When Ge3Si3N8 (Pm) is calculated with WC, the unit cell volume is 162.1 Å³, the number of formula units Z is 1 and the volume per atom is 11.58 Å³.
We ran r2SCAN meta-GGA on tetragonal IrNi5Co2 (I4/mmm) and found that its unit cell volume is 180.4 Å³ and its number of formula units Z is 2.
When Heusler MnRh2Ge (Fm-3m) is calculated with SevenNet-0 (machine-learned potential), the unit cell volume (16 atoms) is 225.7 Å³.
We ran r2SCAN meta-GGA on tetragonal Ni2YGeAs (I4mm) and found that its unit cell volume (10 atoms) is 158.4 Å³ and its volume per atom is 15.84 Å³.
When orthorhombic In2Th3Y (Fmm2) is calculated with r2SCAN meta-GGA, the unit cell volume is 731.8 Å³ and the number of formula units Z is 4.
We ran PBE+D3(BJ) on monoclinic Bi2Sb2S3Te2Se (Cm) and found that its unit cell volume is 540.3 Å³ and its number of formula units Z is 2.
When Sr3CaSi8 (C222) is calculated with r2SCAN meta-GGA, the unit cell volume (24 atoms) is 534.5 Å³ and the volume per atom is 22.27 Å³.
We ran GFN1-xTB (tight binding) on hexagonal titania (P6_222) and found that its unit cell volume (Z = 3) is 153.2 Å³.
We ran r2SCAN meta-GGA on orthorhombic CuMnBa4Si6 (Fmm2) (remark: not the ground state) and found that its unit cell volume is 1246 Å³ and its number of formula units Z is 4.
We ran r²SCAN+rVV10 on chalcopyrite In0.5Ga0.5Sb and found that its unit cell volume (16 atoms) is 501.9 Å³.
We ran r2SCAN meta-GGA on Ni3AuSb8 (R-3) and found that its unit cell volume (hexagonal axes, 36 atoms) is 778.0 Å³.
We ran r²SCAN+rVV10 on monoclinic W2AgS4I (P2/c) and found that its unit cell volume (Z = 4) is 707.5 Å³.
We ran r2SCAN meta-GGA on tetragonal Ba8As5H (I-4) and found that its unit cell volume (28 atoms) is 984.5 Å³.
When Ta2FeMo2Ni (C2/m) is calculated with DFT (PBEsol), the unit cell volume (12 atoms) is 173.8 Å³.
We ran PET-OMat-S (machine-learned potential) on cubic AgCd3Ca4 (Im-3m) and found that its unit cell volume is 446.7 Å³ and its number of formula units Z is 2.
When rhombohedral SnCa3Se4 (R-3m) is calculated with r²SCAN+rVV10, the unit cell volume (hexagonal axes) is 630.5 Å³, the number of atoms in the cell is 24 and the volume per atom is 26.27 Å³.
We ran r2SCAN meta-GGA on trigonal Al2SrSi2 (P-3m1) and found that its unit cell volume is 113.2 Å³, its number of formula units Z is 1 and its volume per atom is 22.64 Å³.
We ran r2SCAN meta-GGA on orthorhombic BiLa3O4Cl4 (Amm2) and found that its unit cell volume is 468.5 Å³ and its number of atoms in the cell is 24.
When orthorhombic TiGeSi (Fdd2) is calculated with DFT (PBEsol), the unit cell volume (Z = 8) is 352.1 Å³ and the volume per atom is 14.67 Å³.
When rocksalt scandium mononitride (Fm-3m) is calculated with r²SCAN+rVV10, the unit cell volume (Z = 4) is 90.47 Å³ and the volume per atom is 11.31 Å³.
We ran MACE-MPA-0 (machine-learned potential) on IrCu2 (P-62m) and found that its unit cell volume (9 atoms) is 119.3 Å³ and its volume per atom is 13.26 Å³.
We ran r2SCAN meta-GGA on monoclinic Pd3RbO6 (C2/m) and found that its unit cell volume is 331.4 Å³, its number of atoms in the cell is 20 and its volume per atom is 16.57 Å³.
When tetragonal Ga6PdY (P4/mmm) is calculated with DFT (PBEsol), the unit cell volume is 144.4 Å³, the number of atoms in the cell is 8 and the volume per atom is 18.05 Å³.
When tetragonal PbSnSi14 (P-42m) is calculated with DFT-LDA, the unit cell volume is 341.9 Å³ and the number of atoms in the cell is 16.